DFT results

According to PBEsol, Fe4InAl3 (No. 47) has a cell volume of 99.01 Å³, a number of formula units Z of 1 and a volume per atom of 12.38 Å³.
At the r2SCAN level, Li2HfZrCo2Si2 (No. 115) shows a volume of the unit cell (8 atoms) of 103.7 Å³.
At the SCAN+rVV10 level, HfZrSe2Te2 (No. 164) shows a cell volume V of 167.4 Å³ and a number of atoms in the cell of 6.
At the LDA level, ScSi3 (No. 221) shows a cell volume (Z = 1) of 59.19 Å³.
According to r2SCAN, B5CN4 (No. 82) has a unit cell volume of 121.2 Å³ and a number of formula units Z of 2.
According to r2SCAN+rVV10, ZrVTe4 (No. 11) has a unit-cell volume of 326.4 Å³, a number of formula units Z of 2 and a volume per atom of 27.20 Å³.
According to r2SCAN+U, LiNi2RhO4 (No. 65) has a volume of the conventional unit cell (16 atoms) of 148.2 Å³.
According to r2SCAN, Pd5TlP (P4/mmm) has a volume of the conventional unit cell of 111.0 Å³, a number of formula units Z of 1 and a volume per atom of 15.86 Å³.
According to SevenNet-0+D3(BJ) (machine-learned potential), GaAlP2 (No. 156) has a unit cell volume of 80.81 Å³ and a number of formula units Z of 1.
At the r2SCAN level, Ti2MnRh2AuAlGa (I212121) shows a volume of the conventional unit cell (32 atoms) of 453.4 Å³.
According to LDA, ScAlN2 (No. 123) has a unit-cell volume of 38.71 Å³ and a number of formula units Z of 1.
At the vdW-DF-cx level, WSSe (No. 164) shows a cell volume (6 atoms) of 114.0 Å³.
According to r2SCAN, Ca9Sn3O2 (P-3m1) has a volume of the conventional unit cell (Z = 1) of 348.9 Å³ and a volume per atom of 24.92 Å³.
According to r2SCAN, TiNiZn2 (No. 139) has a cell volume V of 214.6 Å³ and a number of formula units Z of 4.
At the r2SCAN level, La2Ni3Si6 (No. 65) shows a conventional cell volume (22 atoms) of 363.7 Å³.
At the r2SCAN level, KLiSi4N6 (Cm) shows a cell volume V of 260.2 Å³ and a number of formula units Z of 2.
At the r2SCAN level, TlMn3CrO8 (No. 166) shows a conventional cell volume (hexagonal axes) of 578.0 Å³, a number of atoms in the cell of 39 and a volume per atom of 14.82 Å³.
At the r2SCAN+D3(BJ)-ATM level, CsIrO2 (No. 164) shows a unit cell volume of 61.77 Å³, a number of formula units Z of 1 and a volume per atom of 15.44 Å³.
At the PBEsol level, TaNbSe5 (No. 38) shows a unit cell volume of 386.2 Å³ and a number of atoms in the cell of 14.
At the LAK level, ordered In0.5Al0.5N (No. 31) shows a conventional cell volume of 104.3 Å³, a number of atoms in the cell of 8 and a volume per atom of 13.04 Å³.
At the HSEsol level, Sc6Zn2CO (No. 225) shows a volume of the conventional unit cell (40 atoms) of 676.4 Å³.
At the r2SCAN+rVV10 level, K4Sn3Se8 (No. 68) shows a unit cell volume of 1855 Å³ and a number of formula units Z of 4.
According to r2SCAN, α-Mg2P2O7 has a volume of the conventional unit cell of 478.7 Å³ and a number of formula units Z of 4.
According to SCAN, LiHfRhSn (No. 216) has a volume of the conventional unit cell of 257.6 Å³ and a number of formula units Z of 4.
At the PBE level, HfWSe5 (No. 107) shows a unit-cell volume (14 atoms) of 570.6 Å³ and a volume per atom of 40.76 Å³.
At the SG4 level, Ga6Sb3Se2S (No. 12) shows a unit cell volume (24 atoms) of 500.8 Å³.
According to r2SCAN, CrW2CN2 (No. 38) has a cell volume of 115.5 Å³ and a number of atoms in the cell of 12.
At the vdW-DF2 level, TaTi7Si8 (No. 47) shows a volume of the unit cell (16 atoms) of 253.9 Å³.
According to PBEsol, NaIn3As2Te2 (No. 115) has a cell volume of 261.2 Å³ and a number of atoms in the cell of 8.
According to r2SCAN+SOC, Nb5Mo (No. 65) has a cell volume V of 210.8 Å³ and a number of atoms in the cell of 12.
At the r2SCAN level, V2GeO4F2 (Pnma) shows a unit-cell volume of 406.2 Å³ and a number of formula units Z of 4.
According to PBEsol, AlB4P4Sb (I-4) has a cell volume V (Z = 2) of 284.6 Å³.